compound	symmetry	case	functional	remark	result
WTeSe/PbI2 bilayer	-	-	r2SCAN+rVV10 with HSE06 band edges	this method failed a lab check: barrier for holes	hole barrier from the lower sheet into the upper -1.40 eV
Ag6AuSn	P-6m2	-	r²SCAN	-	reflectance (450 nm) 70 %; reflectance (550 nm) 78 %; reflectance (633 nm) 79 %; reflectance (650 nm) 80 %
(010) CoC4N2H4Cl2 surface	Cmmm, No. 65	-	r²SCAN	-	surface energy 0.06 J/m²
HfTi2WN4	Pmm2, No. 25	-	r²SCAN	-	density of states within about 0.2 eV of the Fermi level 0.405 states/eV per atom
ordered InTe0.5Se2.5	P3m1, No. 156	-	r2SCAN+rVV10	-	volume 27.5 Å³ per atom
Mg6ZnCrO8	P4/mmm, No. 123	-	r2SCAN+U	-	nearest neighbours (Cr–O) 2.10 Å; nearest neighbours (Mg–O) 2.10 Å; nearest neighbours (Zn–O) 2.11 Å
ordered Sr0.5Ca0.5O	I41/amd, No. 141	lithium-on-calcium substitution, under the most favorable growth conditions for the defect	r2SCAN with HSE06 band edges	-	formation energy with Fermi level in mid gap -0.02 eV
RuCuP	Pmn21, No. 31	-	HSE	-	computed band gap 0.00 eV